Computed values

Crystal	Space group	Theory	Result
LaNi2Cu	#166	DFT-r2SCAN	Bader volume averaged over La sites 22.8 Å3; Bader volume averaged over Ni sites 15.6 Å3; Bader volume averaged over Cu sites 16.0 Å3
CsKHI3	#63	r2SCAN+rVV10	Bader volume averaged over Cs sites 41.3 Å3; Bader volume averaged over K sites 23.3 Å3; Bader volume averaged over H sites 5.6 Å3; Bader volume averaged over I sites 61.1 Å3